We ran r²SCAN+rVV10 on Li substituting for Al in AlSb (F-43m) (1 in 27) (remark: doubtful: the moment doesn't fit the electron count, so bands are partly filled on this k-mesh) and found that its total magnetization of the cell is 1.25 μB and its maximum spin magnetic moment on a single atom is 0.097 μB.

When substitutional arsenic on the sulfur site (site 1 of 3) in orthorhombic Ag2CdSiS4 (Pmn21) (site fraction 1/16) is calculated with PBEsol (remark: doubtful: the moment doesn't fit the electron count, so bands are partly filled on this k-mesh), the total magnetization of the cell is 0.864 μB and the maximum spin magnetic moment on a single atom is 0.202 μB.

We ran r²SCAN on substitutional palladium on the copper site in orthorhombic Cu2MnSiSe4 (Pmn21) (site fraction 1/8) and found that its total magnetization of the cell is 19 μB and its maximum spin magnetic moment on a single atom is 4.410 μB.

We ran r²SCAN on Au substituting for Hg in Mg3Cd2HgS6 (P3m1) (1 in 4) (remark: doubtful: the moment doesn't fit the electron count, so bands are partly filled on this k-mesh) and found that its total magnetization of the cell is 0.556 μB and its maximum spin magnetic moment on a single atom is 0.144 μB.

When a neutral As vacancy in Al3AsSb2 (I-4m2) (54-atom cell) is calculated with r²SCAN+D3(BJ) (remark: doubtful), the total magnetization of the cell is 0.499 μB and the maximum spin magnetic moment on a single atom is 0.039 μB.

When substitutional iridium on the gallium site in rhombohedral InGaZnO4 (R3m) (site fraction 1/4) is calculated with HLE16, the total magnetization of the cell is 1.999 μB.

When substitutional niobium on the germanium site in chalcopyrite ZnGeP2 (I-42d) (site fraction 1/8) is calculated with PBEsol, the total magnetization of the cell is 1 μB and the maximum spin magnetic moment on a single atom is 0.479 μB.

When Ga substituting for Ge in clinopyroxene CaZnGe2O6 (C2/c) (1 in 8) is calculated with r²SCAN+D3(BJ), the total magnetization of the cell is 1 μB and the maximum spin magnetic moment on a single atom is 0.322 μB.

When a neutral missing scandium atom (site 2 of 2) in orthorhombic Sc2In3AlN6 (Pmm2) (periodic cell with 48 atoms) is calculated with SCAN+rVV10 (remark: doubtful: the moment doesn't fit the electron count, so bands are partly filled on this k-mesh), the total magnetization of the cell is 2.372 μB and the maximum spin magnetic moment on a single atom is 0.297 μB.

We ran r²SCAN on substitutional chromium on the magnesium site (6-fold site) in trigonal Mg3Nb6O11 (P-3m1) (site fraction 1/6) (remark: doubtful: the moment doesn't fit the electron count, so bands are partly filled on this k-mesh) and found that its total magnetization of the cell is 2.437 μB and its maximum spin magnetic moment on a single atom is 2.523 μB.

When substitutional nitrogen on the oxygen site (site 2 of 2) in monoclinic CuAsO4 (C2/c) (x_N = 12.5%) is calculated with BLYP, the total magnetization of the cell is 1 μB and the maximum spin magnetic moment on a single atom is 0.615 μB.

We ran r²SCAN on a neutral Na vacancy (site 2 of 2) in Na2LaYSe4 (P2/m) (32-atom cell) (remark: doubtful: the moment doesn't fit the electron count, so bands are partly filled on this k-mesh) and found that its total magnetization of the cell is 0.778 μB and its maximum spin magnetic moment on a single atom is 0.080 μB.